Computed values

Sn3SiO8 [#71]
functional: r2SCAN, quasi-harmonic to first order
mean linear thermal expansion at 300 K by r2SCAN: 5.4 10⁻⁶/K
mean linear thermal expansion from 300 to 1000 K by r2SCAN: 6.9 10⁻⁶/K
mean Grüneisen parameter at 300 K by r2SCAN: 1.26
thermal pressure coefficient at 300 K by r2SCAN: 3.36 MPa/K
thermal expansion along a at 300 K by r2SCAN: 1.8 10⁻⁶/K
thermal expansion along b at 300 K by r2SCAN: 8.7 10⁻⁶/K